When TiNi$_9$Si$_2$ (titanium nickel silicide) in P4/mmm is calculated with r2SCAN meta-GGA, the energy of formation is -0.44 eV/atom.

We ran revTPSS on the Co-Au compound Co$_7$Au in Fm$\bar{3}$m (remark: doubtful: it includes the strain energy of another functional's geometry) and found that its energy of formation is 0.15 eV/atom.

We ran r2SCAN meta-GGA on Mg3Ag12Zn in P4/mmm and found that its energy of formation is -0.10 eV/atom.

When Ba4SbCl5 in Immm is calculated with PET-OMat-S (machine-learned potential), the energy of formation is -2.30 eV/atom.